First-principles data

formula & symmetry & functional & result \\
\hline
Sc₂Mo₂Ge₂C & #12 & r2SCAN & cell volume (14 atoms) 230.6 Å³ \\
TaFeNi₂ & #139 & EAM (force field) & conventional cell volume (8 atoms) 95.75 Å³ \\
AuAg₂ & #71 & EAM (force field) & unit cell volume (Z = 2) 100.6 Å³ \\
TiW₇ & #229 & PBEsol & conventional cell volume 249.6 Å³; number of formula units Z 2 \\
NaDyO2 & I41/amd & r2SCAN & unit cell volume 215.8 Å³; number of formula units Z 4 \\
Sc₂SbS & #62 & r2SCAN & unit cell volume 353.3 Å³; number of atoms in the cell 16 \\
AgCuNiSn & #25 & PBEsol & cell volume 118.2 Å³; number of formula units Z 2; volume per atom 14.77 Å³ \\
ZnInAlO₄ & #63 & r2SCAN & cell volume 322.3 Å³; number of formula units Z 4 \\
LiTiPtAl & #216 & PBEsol & volume of the unit cell (16 atoms) 224.7 Å³; volume per atom 14.04 Å³ \\
thortveitite-type Cd2As2O7 & C2/m & PBEsol & cell volume (Z = 2) 308.9 Å³; volume per atom 14.04 Å³ \\
LaGe & #11 & r2SCAN & volume of the conventional unit cell 108.4 Å³; number of atoms in the cell 4; volume per atom 27.10 Å³ \\
Mg₂AgAlSe₄ & #121 & MACE-MPA-0+D3(BJ) (machine-learned potential) & cell volume V (16 atoms) 401.5 Å³ \\
IrGa₃ & #136 & PET-OMat-S (machine-learned potential) & cell volume V (Z = 4) 296.0 Å³; volume per atom 18.50 Å³ \\
Rb₂CdSn & #63 & PBEsol & unit cell volume 643.7 Å³; number of formula units Z 4 \\
CuAlF₆ & #148 & PBEsol & volume of the unit cell (hexagonal axes) 259.1 Å³; number of formula units Z 3 \\
Sn2SSe2Te & P3m1 & PBE+D3(BJ) & cell volume (6 atoms) 155.0 Å³; volume per atom 25.84 Å³ \\
GeS & #187 & AM05 & unit-cell volume 39.08 Å³; number of atoms in the cell 2 \\
Ag & Fm-3m & r2SCAN & unit-cell volume 69.24 Å³; number of atoms in the cell 4 \\
Ga2S5 & C2/m & r2SCAN+D3(BJ) & unit cell volume (14 atoms) 298.0 Å³; volume per atom 21.29 Å³ \\
NaLaOS & #129 & r2SCAN+rVV10 & conventional cell volume (Z = 2) 157.0 Å³ \\
LaPtAlSi₂ & #107 & r2SCAN & unit cell volume (10 atoms) 190.6 Å³; volume per atom 19.06 Å³ \\
CaMg2Ni3H9 & P-3m1 & MACE-MPA-0 (machine-learned potential) & cell volume V (Z = 1) 119.0 Å³ \\
spinel Co₂TiO₄ & #227 & r2SCAN+U & unit cell volume 603.1 Å³; number of formula units Z 8; volume per atom 10.77 Å³ \\
Si₃BC₃P & #160 & r2SCAN+rVV10 & unit cell volume (hexagonal axes) 255.4 Å³; number of formula units Z 3 \\
Mg₂Cd₂Se₃Te & #156 & PET-MAD-S 1.6 (machine-learned potential) & cell volume V 234.1 Å³; number of atoms in the cell 8; volume per atom 29.26 Å³ \\
Zr₄Ni₈AlGaSb₂ & #12 & HSE06 & unit cell volume (32 atoms) 481.5 Å³ \\
Sr₁₀As₄O₃ & #139 & r2SCAN+rVV10 & unit cell volume (Z = 2) 873.5 Å³ \\
Be3MgSeTe3 & R3m & HSE06 & cell volume V (hexagonal axes) 563.0 Å³; number of atoms in the cell 24; volume per atom 23.46 Å³ \\
Sn₂PbSeTe₂ & #11 & PBE & conventional cell volume (12 atoms) 383.0 Å³ \\
HfZrIrW₃ & #160 & MACE-MPA-0 (machine-learned potential) & cell volume V (hexagonal axes, 18 atoms) 323.6 Å³; volume per atom 17.98 Å³ \\
Ce₆PuO₁₂ & #148 & r2SCAN+U & cell volume V (hexagonal axes) 889.8 Å³; number of formula units Z 3 \\
Na₂YPaS₄ & #10 & r2SCAN & volume of the conventional unit cell 183.4 Å³; number of formula units Z 1 \\